Al3In2N3P2 in R3m; r²SCAN+SOC; E_f: -0.49 eV atom⁻¹
ScTiNO2 in I212121; HSE06; E_f: -2.77 eV atom⁻¹
Cl6OYb4 in P63mc; r²SCAN; E_f: -2.73 eV atom⁻¹
Ba2TbNbO6 (barium terbium niobium oxide) in I4/m; LDA; E_f: -3.45 eV atom⁻¹